Computed values

compound; space group; functional; remark; result
RaNi2As2; No. 139; DFT-r2SCAN; -; total magnetic moment per formula unit 0.00 Bohr magnetons
Rh3CoGa4; No. 123; BEEF-vdW; -; net magnetic moment 0.48 μB per formula unit
Na3TcO5; No. 129; r2SCAN+rVV10; -; magnetic moment 0.00 μB/formula unit
CaGeTe2; No. 6; DFT-r2SCAN; -; magnetic moment per formula unit 0.00 μB
Bi7ZrGe8Te20; P3m1; r2SCAN+D4; -; total magnetic moment per formula unit 0.00 μB
PrNdF6; No. 5; DFT-r2SCAN; 4f moments left out; magnetic moment 0.00 μB per formula unit
BaYCuFeO5; No. 99; DFT-r2SCAN; -; total spin moment 0.00 μB per formula unit
Fe3CoRuAl5; Pm; DFT-r2SCAN; -; magnetic moment 6.09 μB per formula unit